Simulation summary

* Zr₄PdCu₃ (space group Cm, no. 8): DFT-r2SCAN interband ε2 (0.5 eV) 101, interband ε2 (0.75 eV) 62, interband ε2 (1 eV) 49, interband ε2 (1.25 eV) 41, interband ε2 (1.5 eV) 31, interband ε2 (2 eV) 19
* TiRh₆Zn₅ (space group Cmmm, no. 65): DFT-r2SCAN interband ε2 (0.5 eV) 79, interband ε2 (0.75 eV) 35, interband ε2 (1 eV) 24, interband ε2 (1.25 eV) 21, interband ε2 (1.5 eV) 19, interband ε2 (2 eV) 19